[r2SCAN+rVV10] ordered BaI₀.₅Cl₁.₅ in P-4m2: energy separation ΔE to the next valence band = 0.00 eV
[r2SCAN] NaLiGe₄O₉ in Pca2₁: energy separation ΔE to the next valence band = 0.00 eV